Computed values

Compound & Symmetry & Method & Result \\
\hline
Ta$_{3}$PdAu$_{2}$Zn$_{6}$ & Cmmm, orthorhombic & PET-OMat-S (machine-learned potential) & unit-cell volume (24 atoms) 381.8 Å³ \\
K$_{2}$MgTe$_{2}$ & Ibam, orthorhombic & DFT (PBEsol) & unit-cell volume (20 atoms) 736.5 Å³ \\